Computed values

Task: estimate the r2SCAN+U result for Mn(SO4)2 (R3, #146).
Answer: magnetisation 0.26 T

Task: estimate the DFT (r2SCAN) result for BaSrCa2Ni (P4/mmm, #123).
Answer: magnetisation 0.030 T and spin polarisation at Fermi level -42 %